Compound, Symmetry, System, Theory, Computed band gap E_g [eV], lab value
Li2ScReN4, I2_12_12_1, -, hybrid DFT (HSE06), 3.17, -
thortveitite-type cadmium pyrovanadate, -, -, GW (G₀W₀@r²SCAN), 4.35, -
In4Ga2N5As, P3m1, -, OFR2, 0.00, -
LiGe2Te3, Pnma, -, hybrid DFT (HSE06), 0.00, -
Cs2S3, Cmc21, -, hybrid DFT (HSE06), 2.42, -
La2PdScO6, C2/m, -, hybrid DFT (HSE06), 2.43, -
Pt2Zn3Sn2, P6_3/mmc, spin-paired calculation, DFT (r2SCAN), 0.00, -
AuCd2Zn, Fm-3m, -, DFT (r2SCAN), 0.00, -
LuRhH6, R-3m, -, hybrid DFT (HSE06), 1.67, -
K5NaH6, C2/m, -, hybrid DFT (HSE06), 4.30, -
Na2InSbBr6, R3, -, evGW0@PBEsol, 3.31, -
LiAc2MoO6, P2_1/c, -, hybrid DFT (HSE06), 1.50, -
Sr3Cu2Sc2O5S2, I4/mmm, -, LAK, 2.30, band gap 3.14 eV (undoped)
KAlSe2, I4/mcm, -, DD-r²SCANH, 4.76, -
Ga2AlP3, C222, -, GW (G₀W₀@r²SCAN), 2.30, -
Cd2SSe, I-42d, "(110) slab, 4.2 Å thick layer", HISS, 3.28, -
Rb2ZrBi2, Ibam, -, r²SCAN+rVV10, 0.45, -
LiCdAsS4, I-4, -, hybrid DFT (HSE06), 3.22, -
ZrGeSb, P4/nmm, -, DFT (r2SCAN), 0.00, -
AuTa3O8, Ibam, -, hybrid DFT (HSE06), 2.62, -
Rb4CaMn3F12, Im-3m, -, r²SCAN+U, 4.32, -
Gd2MgCoO6, R-3, -, r²SCAN+U, 1.80, -
MoCo, P4/mmm, "biaxial ε_∥ = -1%, (001) plane", hybrid DFT (HSE06), 0.00, -
Pd2Au2Sn, I4/mmm, -, optB88-vdW, 0.00, -
KLaSi(CN2)4, P21212, -, evGW0, 7.40, -
trigonal lithium hexafluorozirconate, -, -, vdW-DF2, 6.53, -
Ac2CrO6, C2/c, -, hybrid DFT (HSE06), 3.07, -
K2PbSeTe, P2_1/m, "(010) slab, 11.3 Å thick layer", DFT (PBEsol), 1.44, -
CrAm2O4, I4/mmm, -, hybrid DFT (HSE06), 0.72, -
Hf4Ru7As6, Im-3m, -, hybrid DFT (HSE06), 0.00, -
ZnAsP, I2_12_12_1, -, hybrid DFT (HSE06), 1.24, -
Cs3KPu2Br9, C2/m, -, hybrid DFT (HSE06), 0.00, -